We ran GFN1-xTB (tight binding) on rock-salt CGe in Fm-3m, cubic and found that its volume of the unit cell is 85.11 Å³, its number of formula units Z is 4 and its volume per atom is 10.64 Å³.
We ran r2SCAN on HgMgO2 in R-3m, rhombohedral and found that its unit cell volume (hexagonal axes, 12 atoms) is 160.3 Å³ and its volume per atom is 13.36 Å³.
When Cd2HgS3Se3Zn3 in Cm, monoclinic is calculated with PBEsol, the cell volume (Z = 2) is 566.3 Å³.
When ZrO2 in P42/nmc is calculated with PET-OMat-S (machine-learned potential), the unit-cell volume is 69.35 Å³ and the number of atoms in the cell is 6.
When BaO6SrTi2 in Pm, monoclinic is calculated with PBE, the unit-cell volume is 130.3 Å³ and the number of atoms in the cell is 10.
When Se2Zr in P42/nmc, tetragonal is calculated with r2SCAN, the volume of the unit cell is 144.9 Å³ and the number of formula units Z is 2.
We ran MACE-MPA-0 (machine-learned potential) on Hf4RuRh in P4/mmm and found that its unit-cell volume is 112.4 Å³ and its number of atoms in the cell is 6.
We ran PBEsol on Pb2SSe in P4/nmm and found that its unit-cell volume is 216.8 Å³, its number of formula units Z is 2 and its volume per atom is 27.11 Å³.
When CrCo2PdN in P4/mmm is calculated with SevenNet-l3i5 (machine-learned potential), the unit cell volume is 54.90 Å³, the number of formula units Z is 1 and the volume per atom is 10.98 Å³.
When GaTiO3 in Pm-3m is calculated with PBEsol, the cell volume V (5 atoms) is 56.09 Å³.
We ran PBEsol on GaN5Sc4 in I4/m, tetragonal and found that its conventional cell volume is 217.2 Å³, its number of formula units Z is 2 and its volume per atom is 10.86 Å³.
When I5In4Tl in Immm, orthorhombic is calculated with GAM, the unit cell volume is 973.3 Å³ and the number of formula units Z is 2.
When β-BaCu2S2 is calculated with PBE, the unit cell volume is 196.3 Å³, the number of formula units Z is 2 and the volume per atom is 19.63 Å³.
When Br4Cs5H in I4/m, tetragonal is calculated with optPBE-vdW, the cell volume is 926.9 Å³, the number of formula units Z is 2 and the volume per atom is 46.35 Å³.
When TlPrF4 in Pnma is calculated with r2SCAN, the unit cell volume is 395.5 Å³, the number of atoms in the cell is 24 and the volume per atom is 16.48 Å³.
When rock-salt TiC in Fm-3m is calculated with r2SCAN, the unit cell volume is 81.04 Å³ and the number of atoms in the cell is 8.
We ran r2SCAN+rVV10 on InPb5Te4 in I4/mmm, tetragonal and found that its volume of the conventional unit cell is 666.6 Å³, its number of atoms in the cell is 20 and its volume per atom is 33.33 Å³.
We ran r2SCAN+U on La4MgMo2O12 in P-1, triclinic and found that its unit cell volume (Z = 1) is 240.2 Å³ and its volume per atom is 12.64 Å³.
We ran r2SCAN on Ni3Pt2Rh3 in Pmmm, orthorhombic and found that its unit cell volume (Z = 1) is 105.5 Å³ and its volume per atom is 13.19 Å³.
We ran r2SCAN on Ni5Fe4S8 in F-43m and found that its conventional cell volume (Z = 4) is 1066 Å³.
When Ta3MoS7Se in P3m1 is calculated with r2SCAN+D3(BJ), the volume of the unit cell (12 atoms) is 233.0 Å³.
We ran PET-OMat-S (machine-learned potential) on Cu6Ga2Ta3Ti in Cm, monoclinic and found that its unit cell volume (Z = 2) is 349.8 Å³.
We ran PBEsol on GaInPSb in R3m, rhombohedral and found that its conventional cell volume (hexagonal axes) is 322.6 Å³, its number of atoms in the cell is 12 and its volume per atom is 26.88 Å³.
We ran r2SCAN on F11NTa2Zn2 in P4/mmm, tetragonal and found that its unit cell volume (Z = 2) is 501.8 Å³.
When GeSmTi in I4/mmm, tetragonal is calculated with r2SCAN, the volume of the conventional unit cell is 264.7 Å³ and the number of atoms in the cell is 12.
When AlIn5N3Sb3 in Pm, monoclinic is calculated with PET-OMAD-S (machine-learned potential), the volume of the conventional unit cell (Z = 1) is 276.8 Å³ and the volume per atom is 23.06 Å³.
When Cs2PbHgF6 in R-3 is calculated with r2SCAN+rVV10, the unit cell volume (hexagonal axes) is 610.8 Å³, the number of atoms in the cell is 30 and the volume per atom is 20.36 Å³.
When Au in Im-3m, cubic is calculated with PBEsol (remark: doubtful), the unit cell volume is 34.07 Å³ and the number of atoms in the cell is 2.
We ran SevenNet-0 (machine-learned potential) on PdPtF8 in Imm2 and found that its unit cell volume (Z = 2) is 278.9 Å³.
When BaMg2S3 in C2/m is calculated with r2SCAN+rVV10, the volume of the conventional unit cell is 532.6 Å³ and the number of atoms in the cell is 24.
We ran r2SCAN on Ir7Sn6Ti4 in Im-3m, cubic and found that its unit cell volume is 598.1 Å³, its number of atoms in the cell is 34 and its volume per atom is 17.59 Å³.
When CuInO2 in P3m1 is calculated with SevenNet-0 (machine-learned potential), the unit-cell volume is 56.92 Å³ and the number of formula units Z is 1.